CuRhY2 (space group P4/mmm, no. 123) | r²SCAN | unsigned quadrupole coupling constant (QCC) of Cu 2.50 MHz | highest NQR transition frequency for Cu 1.25 MHz